CuInSn2P4 in I-4, no. 82 | PET-MAD-S 1.6 (machine-learned potential) | unit cell volume: 375.1 Å³ | number of atoms in the cell: 16
TaSnSe4 in C2/m | r²SCAN+D3(BJ) | unit cell volume: 299.4 Å³ | number of formula units Z: 2 | volume per atom: 24.95 Å³